At the r²SCAN+rVV10 level, KNa2Au3Te3 in R-3c, No. 167 shows a conventional cell volume (hexagonal axes) of 1482 Å³, a number of formula units Z of 6 and a volume per atom of 27.44 Å³.
According to GGA-PBEsol, AgZnGa6 in P4/mmm has a conventional cell volume of 136.0 Å³ and a number of atoms in the cell of 8.
At the GGA-PBEsol level, cubic Laves phase NbCo2 shows a conventional cell volume (Z = 8) of 292.9 Å³.
At the GGA-PBEsol level, TaRhAu in I4mm shows a conventional cell volume (Z = 2) of 96.05 Å³.